Task: estimate the DFT-r2SCAN result for tetragonal Rh2NiSn (space group I4/mmm, tetragonal).
Answer: normalized volume derivative of the magnetic moment, (V/M)(dM/dV) 0.96 and hydrostatic bulk modulus 204 GPa

Task: estimate the DFT-r2SCAN result for cubic EuPt2 (space group Fd-3m, cubic).
Answer: normalized volume derivative of the magnetic moment, (V/M)(dM/dV) 0.04 and hydrostatic bulk modulus 146 GPa

Task: estimate the DFT-r2SCAN result for V2RuRh (space group Amm2).
Answer: normalized volume derivative of the magnetic moment, (V/M)(dM/dV) 7.09 and hydrostatic bulk modulus 244 GPa

Task: estimate the DFT-r2SCAN result for tetragonal Ce2Ni5C3 (space group P4/mbm, tetragonal).
Answer: normalized volume derivative of the magnetic moment, (V/M)(dM/dV) 1.52 and hydrostatic bulk modulus 146 GPa

Task: estimate the DFT-r2SCAN result for La4AgIn3 (space group P4/mmm).
Answer: normalized volume derivative of the magnetic moment, (V/M)(dM/dV) 0.96 and hydrostatic bulk modulus 49.4 GPa

Q: What does DFT-r2SCAN give for DyMn12 (space group I-4m2) (remark: 4f moments left out)?
A: The normalized volume derivative of the magnetic moment, (V/M)(dM/dV) is 0.72 and the hydrostatic bulk modulus is 66.8 GPa.

Q: What does DFT-r2SCAN give for Ti5Nb (space group Amm2)?
A: The normalized volume derivative of the magnetic moment, (V/M)(dM/dV) is 5.31 and the hydrostatic bulk modulus is 110 GPa.

Task: estimate the r2SCAN+U result for MgNiP2O7 (space group P-1).
Answer: normalized volume derivative of the magnetic moment, (V/M)(dM/dV) -0.04 and hydrostatic bulk modulus 38.5 GPa

Q: What does DFT-r2SCAN give for Cr5Ir (space group P4/mmm)?
A: The normalized volume derivative of the magnetic moment, (V/M)(dM/dV) is 2.02 and the hydrostatic bulk modulus is 124 GPa.

Task: estimate the DFT-r2SCAN result for tetragonal NiPd5S (space group P4/mmm, tetragonal).
Answer: normalized volume derivative of the magnetic moment, (V/M)(dM/dV) 0.44 and hydrostatic bulk modulus 161 GPa

Task: estimate the DFT-r2SCAN result for ScTi2Zn9 (space group R-3m).
Answer: normalized volume derivative of the magnetic moment, (V/M)(dM/dV) 0.58 and hydrostatic bulk modulus 107 GPa

Q: What does r2SCAN+rVV10 give for monoclinic Ba2Cu (space group C2/m, monoclinic)?
A: The normalized volume derivative of the magnetic moment, (V/M)(dM/dV) is -1.67 and the hydrostatic bulk modulus is 8.4 GPa.

Q: What does DFT-r2SCAN give for tetragonal LaFeSiN (space group P4/nmm, tetragonal)?
A: The normalized volume derivative of the magnetic moment, (V/M)(dM/dV) is 1.37 and the hydrostatic bulk modulus is 137 GPa.

Task: estimate the r2SCAN+U result for monoclinic Bi2CoPdO6 (space group P21/c, monoclinic).
Answer: normalized volume derivative of the magnetic moment, (V/M)(dM/dV) 0.08 and hydrostatic bulk modulus 107 GPa

Q: What does DFT-r2SCAN give for tetragonal MoMnRh6 (space group P4/mmm, tetragonal)?
A: The normalized volume derivative of the magnetic moment, (V/M)(dM/dV) is 0.54 and the hydrostatic bulk modulus is 254 GPa.

Q: What does DFT-r2SCAN give for monoclinic Ru2PdPt8 (space group C2/m, monoclinic)?
A: The normalized volume derivative of the magnetic moment, (V/M)(dM/dV) is 10.3 and the hydrostatic bulk modulus is 261 GPa.

Task: estimate the DFT-r2SCAN result for monoclinic NiIr2 (space group C2/m, monoclinic).
Answer: normalized volume derivative of the magnetic moment, (V/M)(dM/dV) 6.74 and hydrostatic bulk modulus 304 GPa

Task: estimate the DFT-r2SCAN result for cubic Mo2Fe21B6 (space group Fm-3m, cubic).
Answer: normalized volume derivative of the magnetic moment, (V/M)(dM/dV) 0.92 and hydrostatic bulk modulus 215 GPa

Q: What does DFT-r2SCAN give for monoclinic gadolinium hafnate (space group C2/m, monoclinic)?
A: The normalized volume derivative of the magnetic moment, (V/M)(dM/dV) is 0.01 and the hydrostatic bulk modulus is 98.8 GPa.

Task: estimate the r2SCAN+U result for BiGaCrO5 (space group C2/c).
Answer: normalized volume derivative of the magnetic moment, (V/M)(dM/dV) 0.15 and hydrostatic bulk modulus 106 GPa

Q: What does DFT-r2SCAN give for hexagonal Ni6GaSn (space group P-6m2, hexagonal)?
A: The normalized volume derivative of the magnetic moment, (V/M)(dM/dV) is 3.89 and the hydrostatic bulk modulus is 190 GPa.

Task: estimate the DFT-r2SCAN result for tetragonal Ti4MoTe4 (space group I4/m, tetragonal).
Answer: normalized volume derivative of the magnetic moment, (V/M)(dM/dV) 1.91 and hydrostatic bulk modulus 42.9 GPa

Q: What does DFT-r2SCAN give for tetragonal CrSb2F (space group I4/mmm, tetragonal)?
A: The normalized volume derivative of the magnetic moment, (V/M)(dM/dV) is 0.63.

Q: What does DFT-r2SCAN give for monoclinic Li4PtGaO6 (space group C2, monoclinic)?
A: The normalized volume derivative of the magnetic moment, (V/M)(dM/dV) is 0.02 and the hydrostatic bulk modulus is 112 GPa.

Task: estimate the DFT-r2SCAN result for Fe5NiSi2 (space group P-4m2).
Answer: normalized volume derivative of the magnetic moment, (V/M)(dM/dV) 1.06 and hydrostatic bulk modulus 190 GPa

Q: What does DFT-r2SCAN give for triclinic SrLa4Co2 (space group P-1, triclinic)?
A: The normalized volume derivative of the magnetic moment, (V/M)(dM/dV) is 5.09 and the hydrostatic bulk modulus is 16.1 GPa.

Q: What does DFT-r2SCAN give for tetragonal Cu4NiS4 (space group I-42m, tetragonal)?
A: The normalized volume derivative of the magnetic moment, (V/M)(dM/dV) is 2.94 and the hydrostatic bulk modulus is 86.3 GPa.

Task: estimate the DFT-r2SCAN result for Nb5O9 (space group P-1).
Answer: normalized volume derivative of the magnetic moment, (V/M)(dM/dV) 2.18 and hydrostatic bulk modulus 189 GPa

Task: estimate the r2SCAN+rVV10 result for trigonal TaV2Se2S4 (space group P3m1, trigonal).
Answer: normalized volume derivative of the magnetic moment, (V/M)(dM/dV) 0.61 and hydrostatic bulk modulus 33.4 GPa